Calculated properties

Ge2SiH (space group P1, #1) was studied in r²SCAN+rVV10, where its minimum energy separation to the next conduction band for states near the CBM equals 0.09 eV and its smallest energy separation to the next band among states near the valence band maximum equals 0.01 eV.
Dion–Jacobson RbCa2Ta3O10 was studied in DFT (r2SCAN), where its minimum energy separation to the next conduction band for states near the CBM equals 0.24 eV, its smallest energy separation to the next band among states near the valence band maximum equals 0.00 eV, its abs(E_c↑ − E_c↓) equals 0.00 eV and its splitting between the spin-up and spin-down valence band maxima equals 0.00 eV.